DFT results

compound; symmetry; method; volume of the conventional unit cell [Å³]; number of atoms in the cell
Sc2BAlN4; P4/mmm, no. 123; PBEsol; 76.44; 8